DFT results

Sc₂Zr₆In in P3m1, no. 156 by r2SCAN → magnetic moment per formula unit 0.00 μB
Cu₃Mg₂AsO₆ in R-3c, no. 167 by r2SCAN → net magnetic moment per formula unit 0.00 μB
TlSbS₂ in R-3m, no. 166 by PBE → net moment 0.00 μB per formula unit
Mn₂CoInN in P4/mmm, no. 123 by LDA+SOC (remark: other calculations of this phase find no net moment) → net moment 2.61 μB per formula unit